First-principles data

We ran hybrid DFT (HSE06) on Y5Sc3As4P4 [C2/m] and found that its ΔE_mix vs. R-3m Y5Sc3As8 and R-3m Y5Sc3P8 is 7.117 meV per atom.